DFT results

Compound	Symmetry	Functional	Remark	Result
VMn₂	C2/m	DFT-r2SCAN	doubtful	conventional cell volume 169.1 Å³; number of formula units Z 4
CuSi	Immm	DFT-r2SCAN	-	cell volume V 110.6 Å³; number of atoms in the cell 8
ZnIn2Sn	P4/mmm	DFT-r2SCAN	-	cell volume V (Z = 1) 94.32 Å³; volume per atom 23.58 Å³
CsLi₄Mg₂V₃Si₁₂O₃₆	C2	DFT-r2SCAN	-	unit cell volume (Z = 2) 1528 Å³; volume per atom 13.17 Å³
Pt₆SnSb	Fm3̄m	DFT-PBEsol	-	unit-cell volume (Z = 4) 519.5 Å³
Li₅PO	P4/mmm	DFT (LDA)	-	unit cell volume (7 atoms) 74.61 Å³
BaAl2B2O7	R32	DFT-r2SCAN	-	cell volume (hexagonal axes, 36 atoms) 535.7 Å³
Y₃AgAuIn	I4/mmm	DFT-PBEsol	-	unit cell volume (24 atoms) 566.6 Å³